Computed values

compound & space group & theory & result \\
\hline
MnSO4·4H2O & P21/c & r2SCAN+U+rVV10 & cell volume 635.0 Å³; number of formula units Z 4 \\
InAlSe3 & R3m & LDA & cell volume (hexagonal axes, Z = 3) 369.1 Å³ \\
Chevrel phase EuMo6S8 & - & r²SCAN & cell volume (hexagonal axes) 848.3 Å³; number of formula units Z 3 \\
Mg2CdO3 & C2/c, No. 15 & ωB97X & cell volume 261.5 Å³; number of formula units Z 4 \\
Li2PdO2 & P-4m2, No. 115 & r²SCAN & cell volume 97.90 Å³; number of atoms in the cell 10; volume per atom 9.790 Å³ \\
RuB4 & Pnnm, No. 58 & revTPSS & cell volume (10 atoms) 81.05 Å³ \\
Pt5Sn & Cmmm, No. 65 & r²SCAN & cell volume (12 atoms) 191.4 Å³ \\
WMoS4 & Pmmn, No. 59 & SevenNet-l3i5+D3(BJ) (machine-learned potential) & cell volume 209.3 Å³; number of formula units Z 2; volume per atom 17.44 Å³ \\
HfRuSb & F-43m, No. 216 & PET-OMat-S (machine-learned potential) & cell volume (Z = 4) 251.4 Å³ \\
GePb3 & P2/m, No. 10 & r²SCAN & cell volume (Z = 2) 234.1 Å³ \\
CaMn2O8 & P-3m1, No. 164 & rVV10 & cell volume 159.8 Å³; number of atoms in the cell 11 \\
Sc6Zn5In & Immm, No. 71 & r²SCAN & cell volume 459.4 Å³; number of atoms in the cell 24 \\
Ta2NbN3 & Ima2, No. 46 & LDA & cell volume (Z = 4) 264.8 Å³; volume per atom 11.03 Å³ \\
GaGeO3 & P-31m, No. 162 & PBEsol & cell volume 125.1 Å³; number of atoms in the cell 10 \\
TiNbBi & P4/nmm & SevenNet-0 (machine-learned potential) & cell volume (Z = 2) 121.3 Å³ \\
hcp Tl & - & HSEsol & cell volume (2 atoms) 56.92 Å³; volume per atom 28.46 Å³ \\
NaLiRaSnSe4 & I-4, No. 82 & MS-PBEl & cell volume (16 atoms) 483.2 Å³ \\
Ni7O6(SeO4) & R-3m, No. 166 & r2SCAN+U & cell volume (hexagonal axes, 108 atoms) 1070 Å³ \\
AgCu2Co & P-6m2, No. 187 & PET-OMat-S (machine-learned potential) & cell volume (4 atoms) 53.02 Å³; volume per atom 13.25 Å³ \\
Nb7VO20 & Immm & r²SCAN & cell volume (112 atoms) 1562 Å³; volume per atom 13.95 Å³ \\
ErNbC2 & R-3m, No. 166 & PBEsol & cell volume (hexagonal axes, 12 atoms) 149.5 Å³; volume per atom 12.46 Å³ \\
BiFe(BO3)2 & R-3 & r2SCAN+U & cell volume (hexagonal axes, 30 atoms) 325.5 Å³; volume per atom 10.85 Å³ \\
ZrRuSe & F-43m & PET-OMat-S (machine-learned potential) & cell volume (Z = 4) 226.7 Å³; volume per atom 18.89 Å³ \\
LaAuGa3 & Cmcm, No. 63 & r²SCAN & cell volume (20 atoms) 410.0 Å³ \\
PtSi3C3Sn & Pm & HSE06 & cell volume (Z = 1) 108.2 Å³; volume per atom 13.52 Å³ \\
TiNb2RuN4 & Pmm2, No. 25 & HISS & cell volume (8 atoms) 84.35 Å³ \\
Cs2AgGeBr5Cl & I4mm, No. 107 & PET-OMAD-S (machine-learned potential) & cell volume 606.0 Å³; number of formula units Z 2; volume per atom 30.30 Å³ \\
Ca16La7BeSb8O48 & P1, No. 1 & r2SCANh & cell volume (Z = 1) 1101 Å³; volume per atom 13.76 Å³ \\
Ga5BN4P2 & P3m1, No. 156 & PBEsol & cell volume 152.9 Å³; number of formula units Z 1 \\
TlGa2Cl7 & C2, No. 5 & r²SCAN & cell volume (Z = 2) 616.2 Å³ \\
Ba2MgS3 & P-3m1, No. 164 & r2SCAN0+SOC & cell volume (6 atoms) 163.2 Å³ \\
B2Al3P5 & R3m, No. 160 & PET-OMat-S (machine-learned potential) & cell volume (hexagonal axes, Z = 3) 514.5 Å³; volume per atom 17.15 Å³ \\